Calculated properties

crystal, space group, case, expt., method, remark, result
monoclinic Ir2La6AsSe3, #12, -, -, r2SCAN+rVV10, -, free-carrier plasma frequency 1.87 eV; rms electron group velocity at EF 3.07 ×10⁵ m/s; product of resistivity and mean free path 45.2 ×10⁻¹⁶ Ω m²; minimum plasma frequency 1.28 eV; highest plasma frequency ωp in any direction 2.26 eV; ρλ product along the best axis 33.0 ×10⁻¹⁶ Ω m²
benitoite (TiBaSi3O9), -, -, -, revPBE, -, isotropic shear modulus 54.5 GPa; E (polycrystalline average) 139 GPa; isotropic transverse contraction ratio 0.271; elastic stiffness coefficient c11 168 GPa; elastic stiffness coefficient c12 55.9 GPa; elastic stiffness coefficient c13 67.4 GPa
tetragonal Ga3Zn4AuBa2, #115, -, -, r2SCAN, -, ratio of absorption cross-section to particle volume for a small sphere suspended in water at wavelengths of 400 to 700 nm 19 μm²/μm³; ratio of absorption cross-section to particle volume for a small sphere suspended in water at wavelengths of 700 to 1350 nm 5.3 μm²/μm³
orthorhombic ordered MgTe0.75S0.25, #31, S_i defect, -, HSE06, -, donor level (+1/0) above Ev 0.57 eV; donor level (+1/0) below Ec 2.76 eV; transition level (0/-2) above Ev 2.14 eV; transition level (0/-2) below Ec 1.20 eV
orthorhombic Ni4Mn, #65, -, "Ni0.8Mn0.2 (alloy): ordered moment = 0.98 μB (for Mn, 96 K, in 20 kOe field, neutron diffuse scattering), saturation moment per atom = 0.43 μB (96 K, at elevated temperature, not extrapolated to 0 K, magnetization)", r2SCAN+rVV10, -, maximum on-site magnetic moment 3.51 μB; μ_0M_s 1.34 T; absolute spin polarisation at the Fermi level 44 %; energy gain of the FM state over the most stable alternative spin configuration 32 meV per magnetic atom
monoclinic InSbO3, #14, -, -, r2SCAN+rVV10, -, atomic volume 14.1 Å3/atom
NiCN2, P63/mmc, -, -, r2SCAN, -, √⟨u²⟩ per Cartesian component for Ni at 0 K 0.040 Å; √⟨u²⟩ per Cartesian component for C at 0 K 0.054 Å; √⟨u²⟩ per Cartesian component for N at 0 K 0.057 Å
cubic TaAlPb2O6, #225, -, -, PBEsol, without LO-TO splitting, highest optical phonon frequency at Γ 829 cm^-1
tetragonal Ga2SiSe, #122, "Ni_Ga defect, under the most favorable growth conditions for the defect", -, r2SCAN with HSE06 band edges, further charges may be stable, defect formation energy with EF halfway between the VBM and CBM 2.34 eV
Zr2Pt3Al, R-3m, -, -, AM05, -, atomic volume 16.7 Å3/atom
orthorhombic In2MgSc5, #38, -, -, r2SCAN, -, Sc 3d partial density of states at the Fermi level per eV per Sc atom 0.99; In 5s partial density of states at the Fermi level per eV per In atom 0.009; In 5p partial density of states at the Fermi level per eV per In atom 0.21
triclinic C7H11ClCuN2O, #2, -, -, r2SCAN+rVV10, -, number of electrons in occupied 2p states per N atom 3.2; occupied N 2p band center relative to the valence band maximum -5.54 eV; number of electrons in occupied 1s states per H atom 0.7; occupied H 1s band center relative to the valence band maximum -5.41 eV; number of electrons in occupied 3d states per Cu atom 9.3; occupied Cu 3d band center relative to the valence band maximum -2.03 eV
LaSe(100) on top of GaP(100), -, -, -, r2SCAN+rVV10, -, minimum atom–atom distance between film and substrate 2.74 Å; interface dipole (ID) -1.90 eV
rhombohedral RhY8Ge3Te4, #166, -, -, r2SCAN+rVV10, -, electronic density of states at the Fermi level N(EF) 0.44 per eV per atom
orthorhombic Cu4Y3Ge2Si2, #71, -, -, r2SCAN, -, wavelength of the dip in R(λ) 560 nm; reflectivity at the bottom of the spectral dip 46 %
orthorhombic WYN3, #63, "(001) surface, thickness t = 6.0 Å", -, PET-OMAD-S (machine-learned potential), -, γ_surf 1.12 J/m^2
tetragonal FeBa2Ge2O7, #113, -, -, r2SCAN+U, -, √⟨u²⟩ per Cartesian component for Ba at 298 K 0.098 Å; √⟨u²⟩ per Cartesian component for Fe at 298 K 0.097 Å; √⟨u²⟩ per Cartesian component for Ge at 298 K 0.080 Å; √⟨u²⟩ per Cartesian component for O at 298 K 0.112 Å
β-AuTi3, #223, -, -, revTPSS, -, spin moment per Ti atom 0.00 μB
orthorhombic Ca3P4, #43, -, -, r2SCAN + spin-orbit coupling, "The undoped crystal's own electrons and holes change the coefficient by 10 μV/K or more up to 10¹⁹ per cm³ at 900 K, and the second set's often at heavier doping and lower temperature too. Those values hang on the gap, and on giving electrons and holes the same relaxation time. r2SCAN usually makes a gap too narrow. HSE06 gives these bands a gap of 1.47 eV", intrinsic σ/τ at 600 K 0.00045 ×10¹⁸ per Ω m s; intrinsic σ/τ at 900 K 0.024 ×10¹⁸ per Ω m s
monoclinic HgTlKCl4, #11, -, -, r2SCAN+rVV10, -, electric field gradient Vzz at K -1.02 ×10²¹ V/m²; asymmetry parameter η of the K EFG tensor 0.73; magnitude of e²qQ/h at the K site 1.49 MHz; highest ν_NQR(K) 0.806 MHz; electric field gradient Vzz at Tl -4.97 ×10²¹ V/m²; asymmetry parameter η of the Tl EFG tensor 0.88
orthorhombic MoBr2Cl, #59, -, -, r2SCAN+U+rVV10, -, atomic volume 28.6 Å3/atom
triclinic Sm(NH2SO3)3·2H2O, #2, -, -, r2SCAN+rVV10, -, mean Bader charge on samarium atoms 2.40 e; mean Bader charge on nitrogen atoms -1.38 e; mean Bader charge on hydrogen atoms 0.54 e; mean Bader charge on sulfur atoms 3.92 e; mean Bader charge on oxygen atoms -1.40 e
hexagonal SnMgSr, #189, -, -, r2SCAN, -, wavelength of the dip in R(λ) 410 nm; reflectivity at the bottom of the spectral dip 53 %
orthorhombic SnBaSi2O6, #63, for T = 600 K, -, r2SCAN, -, cubic force at classical thermal amplitudes (% of harmonic) 19; percentage of the inverse lifetime of heat-carrying phonons due to four-phonon collisions 19; coherence contribution to lattice thermal conductivity in percent 27